DFT results

At the r²SCAN+rVV10 level, RbK5O3 in C2/m shows an energy above hull of 91 meV/atom, a cohesive energy of 2.66 eV/atom and a density of 2.36 g/cm³.

At the r²SCAN+rVV10 with HSE06 band edges level, ZrMo2O8 in C2/m (remark: only lower bounds) shows a n type limit below conduction band of 0.19 eV.